Calculated properties

formula	space group	theory	ΔEf [eV/atom]
AlC3N5	Pmmn	r²SCAN+rVV10	-0.18
CoVTi	Amm2, No. 38	DFT-r2SCAN	-0.18
Mo13W2	P-1, No. 2	DFT-r2SCAN	0.00
NbBiO3	P2_1, No. 4	r²SCAN+rVV10	-2.25
AgFeP2O7	P21/c	r²SCAN+U	-2.06
Al3AgCuCo	I4/mmm, No. 139	DFT-PBEsol	-0.30
ordered Cs0.5Rb0.5LiMoO4	P3, No. 143	DFT-PBEsol	-2.18
Bi2Mn2Ca	P2_1/m, No. 11	DFT-r2SCAN	-0.39
ordered Ta0.5Nb0.5Fe2	P-3m1, No. 164	MACE-MPA-0 (machine-learned potential)	-0.16
Al(OH)2Br·2H2O	C2/c, No. 15	r²SCAN+rVV10	-1.49
Mo3WV	Cmcm, No. 63	DFT-r2SCAN	-0.09
ordered LiMg0.25Zn0.75N	P-43m, No. 215	DFT-r2SCAN	-0.48